Calculated properties

formula  space group  functional  enthalpy of formation [eV atom⁻¹]
WPtNi intermetallic  I4mm, No. 107  RPA@r²SCAN  -0.11